Formula, Space group, System, Method, Remark, Result
monoclinic Li3BN2, -, "substitutional S impurity at the N site (S_{N}), site 4e, (x, y, z) = (0.49, 0.2, 0.13), μ limit with the lowest defect E_form", r2SCAN with HSE06 band edges, -, formation energy in the +1 charge state with the Fermi level at the valence band maximum 0.55 eV; formation energy in the 0 charge state with the Fermi level at the valence band maximum 3.73 eV; formation energy in the -1 charge state with the Fermi level at the valence band maximum 7.24 eV
FrCoF6, P-1, -, r2SCAN+U shifted to the HSE06 gap, -, direct-transition absorption onset at α = 1 × 10⁴ cm⁻¹ 2.96 eV; calculated optical absorption onset relative to Eg 0.10 eV; direct-transition absorption onset at α = 10 × 10⁴ cm⁻¹ 3.58 eV; α_direct at λ = 589 nm 0.00 per μm; ideal solar cell efficiency for a 0.5 μm thick absorber with direct absorption only 4.4 %
Mg5CdO6, C2/m, "O self-interstitial (O_{i}), in the growth regime where the defect forms most readily", r2SCAN with HSE06 band edges, further charges may be stable, formation energy with the Fermi level at midgap 2.96 eV
LiCdCl3, Pm-3m, -, CHGNet 0.3.0 (machine-learned potential), -, softest optical mode frequency at q = 0 (negative if unstable) -232.3 cm⁻¹
Sc2AgZn, Fm-3m, -, DFT-r2SCAN, -, mean atomic volume 19.3 Å³ per atom
Pt2AuZn, R-3m, -, DFT-r2SCAN, -, Pt 5d electron count per atom (filled states) 9.2; centroid of the occupied Pt 5d PDOS (EF = 0) -3.23 eV; Au 5d electron count per atom (filled states) 9.7; centroid of the occupied Au 5d PDOS (EF = 0) -4.33 eV; Zn 3d electron count per atom (filled states) 10; centroid of the occupied Zn 3d PDOS (EF = 0) -7.54 eV
NiInGaF6, P312, -, r2SCAN+U, -, first-order pressure coefficient of the electronic gap -201 meV/GPa; calculated volume deformation potential of the band gap aV 8.15 eV; calculated hydrostatic deformation potential of the lowest direct gap (dE/d ln V) 8.06 eV; logarithmic derivative of the magnetic moment with respect to volume -0.01; bulk modulus 40.5 GPa
La2CuPdO6, P21/c, -, DFT-HSE06, -, electronic dielectric constant 7.16; optical refractive index 2.68; birefringence δ 0.177; below-gap reflectance 0.208; electronic polarizability volume 19.8 Å³ per formula unit
Ba4MgSb3O12, Im-3m, -, DFT-r2SCAN, -, mean atomic volume 14.1 Å³ per atom
Zr2SbS, R3m, -, DFT-r2SCAN, -, perceptual lightness L* 79; CIELAB a* -4; b* coordinate in CIELAB colour space 4; chroma in the CIE L*a*b* colour space 5
CuGa2Cl8, P21/c, -, r2SCAN+U+rVV10, -, calculated lowest direct bandgap 1.64 eV
Sc2SeS2, Immm, -, Boltzmann equation in r2SCAN+rVV10, -, "relative coherence contribution to the lattice thermal conductivity at 300 K (BTE, r2SCAN) 1.49 %; ratio of maximum to minimum directional lattice thermal conductivity at 300 K from the Boltzmann transport equation with the r2SCAN functional 1.87; minimum over directions of the lattice thermal conductivity κl at 300 K from r2SCAN Boltzmann transport 7.11 W/m·K; average phonon linewidth-to-frequency ratio at 300 K from the Boltzmann transport equation with r2SCAN 1.33 %; lattice thermal conductivity (κxx + κyy + κzz)/3 at 300 K (r2SCAN, BTE) 10.23 W/m·K; direction-averaged lattice thermal conductivity κL for 20 nm grains at 300 K from dispersion-corrected r2SCAN 3.95 W/m·K"
C10H12CuN8S2, P21/c, -, r2SCAN+rVV10, -, first-order pressure coefficient of the electronic gap 12.8 meV/GPa; calculated volume deformation potential of the band gap aV -0.19 eV; calculated hydrostatic deformation potential of the lowest direct gap (dE/d ln V) -0.11 eV; bulk modulus 14.7 GPa
amorphous La60Ti25Zr10Si5 oxide, -, -, r2SCAN+rVV10, a learned potential made the glass; this method failed its lab check; its conductivities tend to be low, thermal conductivity at 300 K from Allen-Feldman theory 0.764 W/m·K; thermal diffusivity at 300 K 0.341 mm²/s
Ti4NbTe8, Cm, "double counting: fixed, bands: pbesol, kelvin: 600", "PBEsol+DMFT at 600 K with a fixed double counting, paramagnetic", -, "Eg (DMFT, paramagnetic) 0.0 eV; mass renormalisation factor within DMFT 1.34; Sommerfeld coefficient γ per formula unit from DMFT 26.1 mJ/(mol K²); largest screened local moment along one axis from paramagnetic DMFT 0.38 μ_B; largest DMFT instantaneous local moment m_inst along the spin quantisation axis 1.80 μ_B"
CaBi2O4, C2/m, at 600 K, r2SCAN+rVV10, -, median speed of the phonons responsible for heat conduction along the easiest heat-flow direction 2.0 km/s; median phonon scattering time for heat-carrying modes in the direction of best heat conduction 2.2 ps